Computed values

ZnPt3Sr2Sb4 (P-4m2, No. 115) by r2SCAN => energy above the hull (EAH) 68 meV per atom, cohesive energy 4.01 eV atom⁻¹, electronic density of states at the Fermi level N(EF) 0.31 per eV per atom, band value of the electronic specific heat coefficient 7.2 mJ/(mol K²), ρ 9.23 g/cm³, formation energy with SOC -0.761 eV atom⁻¹
Ni2SrSi (P6_3/mmc, No. 194) by r2SCAN => energy above the hull (EAH) 13 meV per atom, cohesive energy 4.44 eV atom⁻¹, electronic density of states at the Fermi level N(EF) 0.54 per eV per atom, band value of the electronic specific heat coefficient 5.04 mJ/(mol K²), ρ 5.29 g/cm³
BiPd9Hf2 (P4/mmm, No. 123) by r2SCAN => energy above the hull (EAH) 5 meV per atom, cohesive energy 4.99 eV atom⁻¹, electronic density of states at the Fermi level N(EF) 0.28 per eV per atom, band value of the electronic specific heat coefficient 8.0 mJ/(mol K²), ρ 12.95 g/cm³, formation energy with SOC -0.650 eV atom⁻¹
Ca2Mg3Sn4 (Cmce) by r2SCAN => energy above the hull (EAH) 123 meV per atom, cohesive energy 2.85 eV atom⁻¹, electronic density of states at the Fermi level N(EF) 0.57 per eV per atom, band value of the electronic specific heat coefficient 12.06 mJ/(mol K²), ρ 4.41 g/cm³, formation energy with SOC -0.366 eV atom⁻¹
ZrTiBi4 (I422) by r2SCAN+rVV10 => energy above the hull (EAH) 17 meV per atom, cohesive energy 3.79 eV atom⁻¹, electronic density of states at the Fermi level N(EF) 0.32 per eV per atom, band value of the electronic specific heat coefficient 4.50 mJ/(mol K²), ρ 10.73 g/cm³, formation energy with SOC -0.238 eV atom⁻¹
IrSrBaO4 (I4mm, No. 107) by r2SCAN => energy above the hull (EAH) 59 meV per atom, cohesive energy 5.33 eV atom⁻¹, electronic density of states at the Fermi level N(EF) 0.31 per eV per atom, band value of the electronic specific heat coefficient 5.18 mJ/(mol K²), ρ 7.82 g/cm³, formation energy with SOC -2.166 eV atom⁻¹
AlAu5Sr (I-4m2, No. 119) by r2SCAN => energy above the hull (EAH) 12 meV per atom, cohesive energy 3.73 eV atom⁻¹, electronic density of states at the Fermi level N(EF) 0.31 per eV per atom, band value of the electronic specific heat coefficient 5.18 mJ/(mol K²), ρ 13.31 g/cm³, formation energy with SOC -0.519 eV atom⁻¹
PuAgKSeS2 (P2_1/m, No. 11) by r2SCAN+rVV10 => energy above the hull (EAH) 13 meV per atom, cohesive energy 4.13 eV atom⁻¹, electronic density of states at the Fermi level N(EF) 0.37 per eV per atom, band value of the electronic specific heat coefficient 5.16 mJ/(mol K²), ρ 5.69 g/cm³, formation energy with SOC -1.363 eV atom⁻¹
ScLa6Se8 (Fm-3m, No. 225) by r2SCAN+rVV10 => energy above the hull (EAH) 30 meV per atom, cohesive energy 5.63 eV atom⁻¹, electronic density of states at the Fermi level N(EF) 0.50 per eV per atom, band value of the electronic specific heat coefficient 17.7 mJ/(mol K²), ρ 5.74 g/cm³
Au14MgGe (Amm2, No. 38) by r2SCAN => energy above the hull (EAH) 57 meV per atom, cohesive energy 3.39 eV atom⁻¹, electronic density of states at the Fermi level N(EF) 0.33 per eV per atom, band value of the electronic specific heat coefficient 12.3 mJ/(mol K²), ρ 16.9 g/cm³, formation energy with SOC -0.050 eV atom⁻¹
Mg5Ni (Pmma) by r2SCAN => energy above the hull (EAH) 58 meV per atom, cohesive energy 2.20 eV atom⁻¹, electronic density of states at the Fermi level N(EF) 0.41 per eV per atom, band value of the electronic specific heat coefficient 5.76 mJ/(mol K²), ρ 2.51 g/cm³
Au2RuSc3 (P4/mmm, No. 123) by r2SCAN => energy above the hull (EAH) 5 meV per atom, cohesive energy 5.02 eV atom⁻¹, electronic density of states at the Fermi level N(EF) 0.56 per eV per atom, band value of the electronic specific heat coefficient 7.92 mJ/(mol K²), ρ 9.53 g/cm³, formation energy with SOC -0.837 eV atom⁻¹
In5AuSe8 (F-43m, No. 216) by r2SCAN+rVV10 => energy above the hull (EAH) 20 meV per atom, cohesive energy 3.35 eV atom⁻¹, electronic density of states at the Fermi level N(EF) 0.04 per eV per atom, band value of the electronic specific heat coefficient 1.4 mJ/(mol K²), ρ 6.39 g/cm³, formation energy with SOC -0.585 eV atom⁻¹
La3NiC4 (C2/m) by r2SCAN => energy above the hull (EAH) 6 meV per atom, cohesive energy 6.17 eV atom⁻¹, electronic density of states at the Fermi level N(EF) 0.54 per eV per atom, band value of the electronic specific heat coefficient 10.24 mJ/(mol K²), ρ 6.29 g/cm³
AgInGa6 (Pmm2) by r2SCAN => energy above the hull (EAH) 106 meV per atom, cohesive energy 2.70 eV atom⁻¹, electronic density of states at the Fermi level N(EF) 0.30 per eV per atom, band value of the electronic specific heat coefficient 5.60 mJ/(mol K²), ρ 6.98 g/cm³
Bi4Pd3 (C2/m, No. 12) by r2SCAN => energy above the hull (EAH) 17 meV per atom, cohesive energy 3.31 eV atom⁻¹, electronic density of states at the Fermi level N(EF) 0.38 per eV per atom, band value of the electronic specific heat coefficient 6.30 mJ/(mol K²), ρ 11.57 g/cm³, formation energy with SOC -0.190 eV atom⁻¹